Simulation summary

manganese iron gold nitride MnFe2AuN (P4/mmm), (1 0 1)-oriented surface, a half-occupied layer of MnFe termination above FeAuN by r2SCAN meta-GGA -> tensile surface stress averaged over directions 0.7 N/m
SrMgPd (Pnma), (101) surface, ending in SrPd over Sr by r2SCAN meta-GGA -> tensile surface stress averaged over directions 0.9 N/m
intermetallic Pr2Tl (Pmmn), (1 0 0)-oriented surface, Pr2Tl termination above Pr2Tl by r2SCAN meta-GGA -> tensile surface stress averaged over directions 1.0 N/m
L12 Ir3Hf, (1 0 0)-oriented surface, a half-occupied layer of Ir termination above HfIr by r2SCAN meta-GGA -> tensile surface stress averaged over directions 1.7 N/m
BaNiF4 (Cmc21), (010) surface, ending in F over F and Ba by r2SCAN+U -> tensile surface stress averaged over directions 0.6 N/m
C11b Ni2Ta, (1 1 0)-oriented surface, Ni2Ta termination above Ni2Ta by r2SCAN meta-GGA -> tensile surface stress averaged over directions 3.1 N/m
stannite Cu2HgGeTe4 (I-42m), (001) surface, ending in half a plane of Cu over 2 Te by r2SCAN+rVV10 -> tensile surface stress averaged over directions 0.2 N/m
DyCd3 (Cmcm), (010) surface, ending in 2 Cd over Dy by r2SCAN meta-GGA -> tensile surface stress averaged over directions 0.7 N/m